Computed values

formula  space group  case  functional  result
β-BW  Cmcm, orthorhombic  W 4f7/2 core level  HSE06 hybrid DFT  EB referred to the Fermi level 31.71 eV
hexagonal OZr  -  O 1s core level, reference: IrO2, in space group 136  r2SCAN meta-GGA  EB referred to the Fermi level 531.88 eV; chemical shift of the core level 1.88 eV; initial-state shift 1.21 eV; core-hole screening contribution to the binding energy shift 0.67 eV
ordered W0.875Mo0.125  Im-3m, cubic  Mo 3d5/2 core level  HSE06 hybrid DFT  EB referred to the Fermi level 226.97 eV
Te4V3  C2/m, monoclinic  V 2p core level, reference: vanadium, in space group 229  r2SCAN meta-GGA  EB referred to the Fermi level 511.61 eV; chemical shift of the core level -0.49 eV; initial-state shift -0.16 eV; core-hole screening contribution to the binding energy shift -0.33 eV